DFT results

Calculations on As17Ge5Te78 glass with HSE (remark: a learned potential made the glass) yield a calculated Eg (without band tails) of 1.305 eV.
With r²SCAN+D3, we obtain for As38Se51Si11 glass (remark: a learned potential made the glass) a calculated Eg (without band tails) of 1.737 eV.
With HSE, we obtain for As22Ge12Te66 glass (remark: a learned potential made the glass) a calculated Eg (without band tails) of 1.32 eV.
With HSE, we obtain for As39S28.7Se18.3Si14 glass (remark: a learned potential made the glass) a calculated Eg (without band tails) of 2.395 eV.
Calculations on Ge17Te83 glass with HSE (remark: a learned potential made the glass) yield a calculated Eg (without band tails) of 1.273 eV.
With HSE, we obtain for amorphous Ge21Sb19Si12Te38.4Se9.6 (remark: a learned potential made the glass) a calculated Eg (without band tails) of 1.385 eV.
Calculations on As16Se77Si7 glass with HSE (remark: a learned potential made the glass) yield a calculated Eg (without band tails) of 2.408 eV.
With HSE, we obtain for amorphous As47S41.3Se11.7 (remark: a learned potential made the glass) a calculated Eg (without band tails) of 2.435 eV.